HSE06 gives TlAsF4 in C2 a theoretical least direct gap of 5.78 eV, a theoretical band gap with spin-orbit coupling of 5.51 eV and a theoretical least direct gap with spin-orbit coupling of 5.60 eV.